Computed values

r2SCAN run on Co2 Mo1 [Immm] (remark: doubtful; without LO-TO splitting) finished: highest zone-center phonon = 251 cm⁻¹
PBEsol run on Al2 Ga1 N3 [Cmc21] (remark: without LO-TO splitting) finished: highest zone-center phonon = 718 cm⁻¹
PET-OMat-S (machine-learned potential) run on Ba4 Cu1 Pt2 Sb4 Zn1 [Imm2], uniaxial strain ε = -2% along [001] (remark: without LO-TO splitting) finished: highest zone-center phonon = 181 cm⁻¹
PBEsol run on Cu2 Fe1 Pd1 [P4mm], uniaxial strain ε = +2% along [100] (remark: without LO-TO splitting) finished: highest zone-center phonon = 264 cm⁻¹
MACE-MPA-0 (machine-learned potential) run on Ru7 Ti1 [Fm-3m] (remark: without LO-TO splitting) finished: highest zone-center phonon = 165 cm⁻¹
r2SCAN run on C2 Ge6 Si7 Sn1 [Imm2] (remark: without LO-TO splitting) finished: highest zone-center phonon = 588 cm⁻¹
HSE06+D3 run on CaMgVI6 [P312], +2% biaxial strain in the (0001) plane (remark: without LO-TO splitting) finished: highest zone-center phonon = 217 cm⁻¹
PBEsol run on Ni4Cu4Zn [I4/mmm] (remark: without LO-TO splitting) finished: highest zone-center phonon = 263 cm⁻¹